Computed values

According to DFT (r2SCAN), tetragonal LaIrGa2Al4 [P4/mmm, no. 123] has a principal EFG component Vzz at the La site of 9.48 ×10²¹ V/m², an EFG asymmetry (La) of 0.00, an absolute value of the nuclear quadrupole coupling constant of lanthanum of 47.2 MHz, a highest NQR transition frequency for La of 10.1 MHz, a principal EFG component Vzz at the Ga site of -0.94 ×10²¹ V/m² and an EFG asymmetry (Ga) of 0.00.